| Crystal | Space group | Case | Theory | Result |
|---|---|---|---|---|
| Sr3OsN3 | P63/m | 189Os Mössbauer spectrum | DFT (r2SCAN) | isomer shift against a source of ¹⁸⁹Ir (Os) -2.18 mm/s |
| AlFeNbOs | F-43m, #216 | 189Os Mössbauer resonance | DFT (r2SCAN) | isomer shift against a source of ¹⁸⁹Ir (Os) -0.58 mm/s; quadrupole coupling (Os) 0.00 mm/s |
| Hg2Na2O6Os | C2/m, #12 | 189Os Mössbauer resonance | DFT (r2SCAN) | isomer shift against a source of ¹⁸⁹Ir (Os) -0.94 mm/s |